First-principles data

At the DFT-r2SCAN level, ReGa$_{4}$ in Im$\bar{3}$m, cubic shows a volume of the conventional unit cell of 190.4 Å³, a number of atoms in the cell of 10 and a volume per atom of 19.04 Å³. At the DFT-r2SCAN level, cubic Laves phase ScCo$_{2}$ shows a cell volume V (Z = 8) of 328.1 Å³ and a volume per atom of 13.67 Å³. At the PET-MAD-S 1.6 (machine-learned potential) level, Ag$_{3}$ClI$_{2}$ in Imm2, orthorhombic shows a cell volume (Z = 2) of 388.1 Å³. At the r2SCAN+D3(BJ) level, HfZrTiTe4Se2 in Cm shows a cell volume of 503.7 Å³, a number of atoms in the cell of 18 and a volume per atom of 27.99 Å³. According to DFT-r2SCAN, Cs$_{2}$FeGeTe$_{4}$ in I$\bar{4}$2m, tetragonal has a unit cell volume (16 atoms) of 610.1 Å³. At the SCAN level, KInCl$_{3}$ in R$\bar{3}$, rhombohedral shows a volume of the unit cell (hexagonal axes, Z = 6) of 920.2 Å³. According to PET-OMat-S (machine-learned potential), Fe$_{5}$Co$_{3}$ in R32, rhombohedral has a unit cell volume (hexagonal axes) of 278.6 Å³, a number of formula units Z of 3 and a volume per atom of 11.61 Å³. According to r2SCAN+rVV10, vanadium ditelluride (VTe$_{2}$) in C2/m, monoclinic has a cell volume V (Z = 2) of 155.9 Å³. According to PET-OMat-S (machine-learned potential), TaNi$_{2}$ in Cmmm, orthorhombic has a volume of the unit cell of 157.3 Å³ and a number of formula units Z of 4. At the DFT-r2SCAN level, Be6CN3 in R-3m shows a conventional cell volume (hexagonal axes) of 209.1 Å³, a number of atoms in the cell of 30 and a volume per atom of 6.970 Å³. At the DFT-PBEsol level, MgZr$_{2}$ in R$\bar{3}$m, rhombohedral shows a volume of the unit cell (hexagonal axes) of 203.7 Å³ and a number of formula units Z of 3. At the DFT-PBEsol level, BaMgAuGa2 in Imm2 shows a unit cell volume of 230.1 Å³ and a number of atoms in the cell of 10. According to DFT-PBEsol, In$_{2}$Ga$_{2}$As$_{3}$Sb in Cmm2, orthorhombic has a unit cell volume of 429.5 Å³, a number of formula units Z of 2 and a volume per atom of 26.84 Å³. According to vdW-DF-C09, CsCl-type RhIn has a cell volume (2 atoms) of 32.92 Å³. According to DFT-r2SCAN, TaNb2MoIr2Pt6 in Pmm2 has a cell volume of 185.4 Å³ and a number of atoms in the cell of 12. At the MACE-MPA-0 (machine-learned potential) level, Cu2SnSb in R3m shows a unit cell volume (hexagonal axes) of 247.8 Å³ and a number of formula units Z of 3. According to DFT-r2SCAN, TaMo2N4 in P63/mmc has a unit-cell volume (Z = 2) of 156.8 Å³. According to PBE+U, Ta$_{3}$V$_{4}$ReO$_{20}$ in Pm, monoclinic has a cell volume V of 471.8 Å³, a number of formula units Z of 1 and a volume per atom of 16.85 Å³. According to DFT-PBEsol, MgTiP2O8 in C2/m has a unit cell volume of 265.5 Å³ and a number of formula units Z of 2. At the DFT-r2SCAN level, Ga2BAs3 in I-4m2 shows a cell volume V of 234.5 Å³, a number of formula units Z of 2 and a volume per atom of 19.54 Å³. At the DFT-r2SCAN level, Pt$_{7}$Ge$_{3}$Si in P$\bar{6}$m2, hexagonal (remark: doubtful: it relaxed to a cell whose proportions differ from the given one's by over 8%) shows a volume of the unit cell (11 atoms) of 177.4 Å³. At the DFT-PBE level, Na2MgC2O6 in R-3 shows a unit cell volume (hexagonal axes) of 358.5 Å³ and a number of formula units Z of 3. According to DFT (LDA), Sn$_{2}$CGe in P$\bar{6}$m2, hexagonal has a unit cell volume of 79.41 Å³ and a number of atoms in the cell of 4. According to PBE+D3(BJ), AsGaSe$_{2}$Te in R3m, rhombohedral has a unit cell volume (hexagonal axes, Z = 3) of 353.1 Å³.